TcCd2Na3O6 (C2/m, #12)
functional: r2SCAN
splitting between the top valence band and the next same-spin band: 0.00 eV

Sr3Ag2Al7 (R-3m)
functional: r2SCAN
average Bader charge of Sr: 1.26 e
average Bader charge of Ag: -1.31 e
average Bader charge of Al: -0.17 e

LiAsF6 (R-3), Si on As's site
functional: r2SCAN with HSE06 band edges
remark: further charges may be stable
unpaired electron count at charge 0: 1
unpaired electron count at charge -1: 0.00

MnYRbTe3 (Cmcm, #63)
functional: r2SCAN+rVV10 shifted to the HSE06 gap
calculated blueshift of the absorption onset from the bandgap: 0.26 eV
optical absorption edge at 10 μm⁻¹ (direct transitions only): 2.66 eV
α_dir(589 nm): 0.00 per μm
photovoltaic efficiency limit of a 0.5 μm film from direct optical transitions: 11.9 %

CrMo5W2N8 (P3m1, #156)
functional: optB86b-vdW
average DOS within approximately ±0.4 eV of the Fermi level: 0.482 states/eV per atom

Li4Pb3Ni3Nb2O16 (C2/m)
functional: r2SCAN+U
largest local moment: 1.68 μB
μ_0M_s: 0.00 T
E(lowest non-FM order) − E(FM): -3 meV per magnetic atom

Hf3ZrAs2P2 (P3m1)
functional: r2SCAN
imaginary part of the interband dielectric function at 0.5 eV: 50
imaginary part of the interband dielectric function at 0.75 eV: 40
imaginary part of the interband dielectric function at 1 eV: 34
imaginary part of the interband dielectric function at 1.25 eV: 29
imaginary part of the interband dielectric function at 1.5 eV: 24
imaginary part of the interband dielectric function at 2 eV: 16

LaMnRhP2 (I-4m2)
functional: r2SCAN
ΔE_f: -1.11 eV atom⁻¹